Simulation summary

compound & space group & functional & longest Sb bond length in the first coordination shell [Å] \\
\hline
InAl2Sb3 & Imm2 & r2SCAN & 2.837 \\